PET-MAD-S 1.6 (machine-learned potential) predicts that Zn₅Cd₅S₂Se₈ (space group #8) has a cell volume V (40 atoms) of 997.3 Å³.
PBEsol gives LaCdAg3Si2 (space group Amm2) a cell volume V (Z = 2) of 264.7 Å³.
r²SCAN predicts that AlGa₃N₄ (space group #160) has a cell volume V (hexagonal axes) of 267.3 Å³ and a number of atoms in the cell of 24.
optB88-vdW predicts that PdTi austenite has a cell volume V of 31.91 Å³ and a number of atoms in the cell of 2.
SCAN+rVV10 gives Ca3MgLa2Pt4 (space group C222) a cell volume V of 475.8 Å³ and a number of formula units Z of 2.
r²SCAN gives Pt2Tl3Sn (space group Pn-3m) a cell volume V of 287.4 Å³ and a number of atoms in the cell of 12.
optPBE-vdW predicts that RbKMgGeO4 (space group I-4) has a cell volume V of 267.2 Å³ and a number of atoms in the cell of 16.
MACE-MPA-0 (machine-learned potential) predicts that Y4Co3Zn (space group Pmm2) has a cell volume V of 168.7 Å³ and a number of atoms in the cell of 8.
SevenNet-l3i5 (machine-learned potential) gives B2 AlSc (space group #221) a cell volume V (2 atoms) of 38.63 Å³.
PBEsol gives PdCoSi (space group #216) a cell volume V of 160.7 Å³ and a number of atoms in the cell of 12.
r2SCAN+rVV10 predicts that HfAgTlCl₆ (space group #163) has a cell volume V of 525.1 Å³, a number of formula units Z of 2 and a volume per atom of 29.17 Å³.
HSE06 gives CaB₂C₂ (space group #140) a cell volume V (20 atoms) of 211.2 Å³.
PET-OMat-S (machine-learned potential) predicts that Sn₂Cu₃Sb₂ (space group #8) has a cell volume V of 289.2 Å³ and a number of formula units Z of 2.
r2SCAN+rVV10 predicts that alpha-USrO₄ has a cell volume V (hexagonal axes, 18 atoms) of 244.4 Å³ and a volume per atom of 13.58 Å³.
r2SCAN+rVV10 predicts that Fr2Ag2HfSe4 (space group C222) has a cell volume V of 574.6 Å³ and a number of atoms in the cell of 18.
HSE06 predicts that Y2Fe2CSi2 (space group C2/m) has a cell volume V of 210.6 Å³ and a number of atoms in the cell of 14.